r2SCAN with HSE06 band edges gives F on O's site in Ta9VO25 (I-4) (site 8g at 0.18 0.78 0.01, in the growth that favours it most) (remark: further charges may be stable) a formation energy (charge +1, Fermi level at VBM) of -2.91 eV and a formation energy (charge 0, Fermi level at VBM) of 0.32 eV. PBEsol + SOC gives SrAu₂ (No. 74) a resistivity at 300 K with current parallel to a of 10 μΩ cm, an electrical resistivity along the b axis at 300 K of 19 μΩ cm and an electrical resistivity along the c axis at 300 K of 13 μΩ cm. r2SCAN+rVV10 predicts that P63/mmc Ta2AlC(0001) on F-43m TbNiSb(110) has a d_min (film–substrate) of 2.48 Å and an interface dipole barrier of 1.77 eV. r2SCAN with HSE06's shift predicts that amorphous Hf73Si21Zr6 oxynitride with 24% N (remark: a learned potential made the glass) has a computed optical band gap E_g from the Tauc plot of 4.027 eV and an optical constant n at 633 nm of 2.168. DFT-r2SCAN predicts that ThSi2-type YSi₂ (No. 141) has a CIELAB lightness L* of 84, an a* of -1, a yellowness (b*) of 7 and a C* of 7. r2SCAN+rVV10 predicts that Ag3TaTe4 (P-43m) has a low-frequency dielectric constant of 7.2. HSE06 + SOC gives holes in TaS4 (C2/c) a S at carrier concentration 1e+18 cm⁻³ and T = 600 K of 683 μV K⁻¹, a S at carrier concentration 1e+19 cm⁻³ and T = 600 K of 485 μV K⁻¹, a S at carrier concentration 1e+20 cm⁻³ and T = 600 K of 287 μV K⁻¹ and a S at carrier concentration 1e+21 cm⁻³ and T = 600 K of 93 μV K⁻¹. r2SCAN+rVV10 shifted to the HSE06 gap gives Cs₂Ag₂ZrS₄ (No. 132) a long-wavelength index of refraction of 2.19, a high-frequency dielectric constant ε_∞ of 4.80, a real refractive index (589 nm) of 2.30, an optical birefringence (λ → ∞) of 0.073, a birefringence at 589 nm of 0.086 and an Abbe no. of 15. DFT-r2SCAN predicts that Ca2NiZn3Ga4 (P-4m2) has an elastic stiffness C11 of 121 GPa, an elastic stiffness C12 of 26.9 GPa, an elastic stiffness C13 of 57.1 GPa, an elastic stiffness C33 of 115 GPa, an elastic stiffness C44 of 27.2 GPa and an elastic stiffness C66 of 29.4 GPa. DFT-r2SCAN gives stannite Cu₂ZnGeS₄ (temperature: 600 K) a cubic anharmonicity of the forces at classical thermal amplitudes as a percentage of the harmonic term of 29, a percentage contribution of four-phonon processes to the scattering of heat-carrying phonons of 26 and a percentage of lattice thermal conductivity from wave-like tunnelling of 6. DFT-r2SCAN predicts that Ba₃Pt₂Ga₉ (No. 71) has an enthalpy of formation of -0.57 eV/atom. r2SCAN+rVV10 gives Ca4P2Te (I-42d) a B_0 of 48 GPa. DFT-r2SCAN predicts that Cs₂RbCdF₆ (No. 225) has an imaginary part of the dielectric constant due to interband transitions at 0.5 eV of 0.00, an imaginary part of the dielectric constant due to interband transitions at 0.75 eV of 0.00, an imaginary part of the dielectric constant due to interband transitions at 1 eV of 0.02, an imaginary part of the dielectric constant due to interband transitions at 1.25 eV of 1.3, an imaginary part of the dielectric constant due to interband transitions at 1.5 eV of 1.0 and an imaginary part of the dielectric constant due to interband transitions at 2 eV of 0.51. TPSS predicts that AlB2-type MgB2 (P6/mmm) (+3% uniaxial strain along [11-20]) has a density of states N(E) averaged over approximately E_F ± 0.2 eV of 0.236 states/eV per atom and an average Fermi velocity of 8.189 10⁵ m/s. r2SCAN+rVV10 shifted to the HSE06 gap gives Tl₂HgUS₄ (No. 10) a long-wavelength index of refraction of 2.87, a high-frequency dielectric constant ε_∞ of 8.24, a real refractive index (589 nm) of 3.29, an optical birefringence (λ → ∞) of 0.186, a birefringence at 589 nm of 0.622 and a photon energy at which the direct absorption coefficient reaches 1 μm⁻¹ of 1.41 eV. r2SCAN+rVV10 predicts that the (100) surface of CdGeN2 (Pna21) (against: water) has a semilocal ionisation potential IP = E_vac − E_V of 5.99 eV and a surface electron affinity χ from a semilocal functional of 4.53 eV. r2SCAN+rVV10 gives CsTbS₂ (No. 166) an elastic stiffness C11 of 88.7 GPa, an elastic stiffness C12 of 24.3 GPa, an elastic stiffness C13 of 27.3 GPa, an elastic stiffness C33 of 94.7 GPa, an elastic stiffness C44 of 28.2 GPa and an elastic stiffness C14 of 10.9 GPa. DFT-r2SCAN gives LaNiSn (No. 62) an average on-site force constant of La of 94 N/m, an average on-site force constant of Ni of 56 N/m and an average on-site force constant of Sn of 119 N/m. DFT-r2SCAN predicts that KInTi₂O₆ (No. 15) has an energy above hull (E_hull) of 31 meV/atom, an E_coh per atom of 5.74 eV/atom and a crystallographic density D_x of 3.98 g/cm³. DFT-r2SCAN gives SiTe2 (I-42d) (temperature: 300) a c-axis lattice thermal conductivity at 300 K from the Boltzmann transport equation with r2SCAN of 3.62 W/mK. DFT-r2SCAN gives ZrPtGa₂ (No. 63) an imaginary part of the dielectric constant due to interband transitions at 0.5 eV of 18, an imaginary part of the dielectric constant due to interband transitions at 0.75 eV of 17, an imaginary part of the dielectric constant due to interband transitions at 1 eV of 19, an imaginary part of the dielectric constant due to interband transitions at 1.25 eV of 24, an imaginary part of the dielectric constant due to interband transitions at 1.5 eV of 33 and an imaginary part of the dielectric constant due to interband transitions at 2 eV of 20. r2SCAN+D3(BJ) gives ScPS₄ (No. 2) ((001) biaxial strain, ε_∥ = -2.25%, ε_⊥ = 0) a hole conductivity effective mass (directional harmonic mean) of 1.175 mₑ, an energy relative to the unstrained structure of 7.357 meV/atom and an average in-plane normal stress (+ tensile, − compressive) of -2.407 GPa. Experiment gives ZnS (cubic, F-43m) a surface electron affinity of 3.9 eV (298 K). DFT-r2SCAN gives the (101̄0) face of 6H-ZnS (terminated by a half layer of ZnS over ZnS, from the bulk band edges) a surface electron affinity (EA) of 3.66 eV. DFT-r2SCAN gives Ca₃ScIn₁₂ (No. 123) a computed electronic band gap of 0.00 eV.